When Tl₂CrPaS₄ in P2/m is calculated with DFT-r2SCAN, the convex hull distance ΔE_hull is 65 meV atom⁻¹, the atomization energy per atom is 4.33 eV atom⁻¹, the Fermi-level density of states is 0.27 per eV per atom, the unenhanced Sommerfeld coefficient γ is 5.04 mJ/(mol K²), the volumetric mass density is 6.95 g cm⁻³ and the formation energy per atom including spin-orbit coupling is -1.069 eV atom⁻¹. We ran DFT-r2SCAN on Ba₂ZnSn in Fm-3m and found that its convex hull distance ΔE_hull is 98 meV atom⁻¹, its atomization energy per atom is 2.73 eV atom⁻¹, its Fermi-level density of states is 0.03 per eV per atom, its unenhanced Sommerfeld coefficient γ is 0.28 mJ/(mol K²), its volumetric mass density is 5.19 g cm⁻³ and its formation energy per atom including spin-orbit coupling is -0.529 eV atom⁻¹. We ran DFT-r2SCAN on La₂Au₃Al₄Si₂ in Cmmm and found that its convex hull distance ΔE_hull is 0.0 meV atom⁻¹, its atomization energy per atom is 4.57 eV atom⁻¹, its Fermi-level density of states is 0.34 per eV per atom, its unenhanced Sommerfeld coefficient γ is 8.8 mJ/(mol K²), its volumetric mass density is 7.69 g cm⁻³ and its formation energy per atom including spin-orbit coupling is -0.802 eV atom⁻¹. When FeCuAl₂ in Fm-3m is calculated with DFT-r2SCAN, the convex hull distance ΔE_hull is 24 meV atom⁻¹, the atomization energy per atom is 4.17 eV atom⁻¹, the Fermi-level density of states is 0.32 per eV per atom, the unenhanced Sommerfeld coefficient γ is 3.04 mJ/(mol K²) and the volumetric mass density is 5.72 g cm⁻³.